Computed values

Crystal; Symmetry; Theory; Remark; Result
BaBiCuTe3; Cmcm; PBEsol; -; average volume per atom 30.7 Å^3/atom
Ca4Ag2Ge; R-3m; r2SCAN; -; B0 34 GPa
BaLaMn2O6; P4/mmm; HSE06; -; calculated bandgap Eg for a single spin orientation 3.97 eV
ML α-In2Se3 (tetrahedral In down) on an Al(111) electrode; -; r²SCAN+rVV10 with HSE06 band edges; this method failed a lab check: a barrier's change between two contacts, against spectra; "Schottky barrier height for electrons 0.211 eV; Schottky barrier height for holes 1.326 eV"